{"compound": "CsF2", "space_group": "I4/mmm, no. 139", "method": "PBEsol", "unit cell volume [Å³]": 122.5, "number of atoms in the cell": 6, "volume per atom [Å³]": 20.42}
{"compound": "FeGeOSe", "space_group": "Pca21, no. 29", "method": "r2SCAN+rVV10", "remark": "not the ground state", "unit cell volume (16 atoms) [Å³]": 292.2}
{"compound": "Cu7Si2", "space_group": "P-3m1, no. 164", "method": "r²SCAN", "unit cell volume (Z = 1) [Å³]": 104.9}
{"compound": "HfMn2P2", "space_group": "I4/mmm", "method": "vdW-DF3-opt2", "unit cell volume (Z = 2) [Å³]": 129.7}
{"compound": "anticotunnite dimagnesium silicide", "method": "r²SCAN", "unit cell volume [Å³]": 234.6, "number of formula units Z": 4}
{"compound": "Nb8Sn", "space_group": "Fmmm", "method": "PBEsol", "unit cell volume [Å³]": 643.8, "number of formula units Z": 4}
{"compound": "MoAl", "space_group": "Cmmm, no. 65", "method": "PET-OMAD-S (machine-learned potential)", "unit cell volume (4 atoms) [Å³]": 59.55}
{"compound": "Ag3Sb", "space_group": "Pmmn", "method": "PBEsol", "unit cell volume [Å³]": 149.2, "number of formula units Z": 2}
{"compound": "KCaBiI6", "space_group": "P312, no. 149", "method": "vdW-DF-cx", "unit cell volume (9 atoms) [Å³]": 406.1}
{"compound": "K2SeF2Cl4", "space_group": "I4/mmm, no. 139", "method": "TPSS", "unit cell volume (18 atoms) [Å³]": 473.1}
{"compound": "Sn4SeS5", "space_group": "Pm", "method": "r2SCAN+rVV10", "unit cell volume (10 atoms) [Å³]": 235.9, "volume per atom [Å³]": 23.59}
{"compound": "LaPdAuAg", "space_group": "R3m, no. 160", "method": "PBEsol", "unit cell volume (hexagonal axes, Z = 3) [Å³]": 257.9, "volume per atom [Å³]": 21.50}
{"compound": "La2Ni5Cu5", "space_group": "Pmmm, no. 47", "method": "r²SCAN", "unit cell volume (Z = 1) [Å³]": 175.2}
{"compound": "Na2TlPTe4", "space_group": "I-42m, no. 121", "method": "SevenNet-l3i5 (machine-learned potential)", "remark": "doubtful: it relaxed to a cell whose proportions differ from the given one's by over 8%", "unit cell volume [Å³]": 548.5, "number of atoms in the cell": 16}
{"compound": "Cu7AuIn", "space_group": "Imm2, no. 44", "method": "r²SCAN", "unit cell volume [Å³]": 238.8, "number of atoms in the cell": 18}
{"compound": "Sb4SSe3Te2", "space_group": "R3m, no. 160", "method": "r2SCAN+D3(BJ)", "unit cell volume (hexagonal axes) [Å³]": 849.4, "number of atoms in the cell": 30}